[PET-OMAD-S (machine-learned potential)] IrRuSc₂ in #123: third-law entropy at 298.15 K = 123.12 J/(mol K)
[DFT-r2SCAN] FeLa₂Si₃ in #69: E above hull = 5 meV atom⁻¹, cohesive energy per atom = 5.09 eV/atom, total DOS at the Fermi energy = 0.30 per eV per atom, band-structure Sommerfeld coefficient γ_band = 4.26 mJ/(mol K²), mass density = 5.32 g/cm3
[r2SCAN, quasi-harmonic to first order, at constant pressure, with the electrons' part, if any] HfZrCu2 in P1: constant-pressure heat capacity Cp at 300 K computed with the r2SCAN functional = 99.6 J/(mol K)
[PBEsol+DMFT] MoAlN2 in I41/amd: Sommerfeld coefficient γ = 4.028 mJ/(mol K²)
[r2SCAN+rVV10] Ca₄PuTe₅ in #139: E above hull = 12 meV atom⁻¹, cohesive energy per atom = 4.33 eV/atom, total DOS at the Fermi energy = 0.17 per eV per atom, band-structure Sommerfeld coefficient γ_band = 4.0 mJ/(mol K²), mass density = 5.42 g/cm3, ΔHf (incl. SOC) = -1.785 eV/atom
[DFT-r2SCAN] CuGe₂La in #63: E above hull = 0.0 meV atom⁻¹, cohesive energy per atom = 4.57 eV/atom, total DOS at the Fermi energy = 0.27 per eV per atom, band-structure Sommerfeld coefficient γ_band = 2.56 mJ/(mol K²), mass density = 7.17 g/cm3
[r2SCAN+rVV10] Si₀.₇₇Mg₀.₂₃O₀.₄₂N₀.₉ glass (remark: a learned potential made the glass): phonon contribution to the entropy at 300 K = 1.43 k_B per atom, zero-point vibrational energy (ZPVE) = 103 meV atom⁻¹
[a learned potential, harmonic, at constant volume, without any electrons' part, on a structure that the potential relaxed and DFT didn't] SrLaMgRuO6 in P21: MLIP harmonic CV(298 K) = 195 J/(mol K)